DFT results

orthorhombic manganese iron indium oxide MnFe6In5O18 (space group Pnnm) | r2SCAN+U+rVV10 | E(lowest collinear) − E(noncollinear) 10.1 meV per magnetic atom | energy lowering due to spin noncollinearity with the structure frozen 12.1 meV per magnetic atom | energy lowering from the most stable planar or collinear to a non-coplanar spin structure 0.0 meV per magnetic atom | energy gain of the lowest magnetic state found (collinear or noncollinear) over the trial's own order 10.1 meV per magnetic atom | angle between the nearest non-collinear spins 128 ° | net magnetic moment per magnetic atom with unconstrained spin directions 0.40 μ_B